Simulation summary

Formula	Symmetry	Theory	Remark	Result
Mn3Al2Si3O12 garnet	-	optB86b-vdW	in its own antiferromagnetic order	net magnetic moment 0.00 μB per formula unit
BaWO4	P21/c	r²SCAN+U	-	magnetic moment 0.00 μB per formula unit
Mg2Ir	I4/mmm	DFT (r2SCAN)	-	magnetic moment per formula unit 0.00 μB
Pd15PtGe5Te6	Cm	DFT (r2SCAN)	-	net moment per formula unit 0.00 μB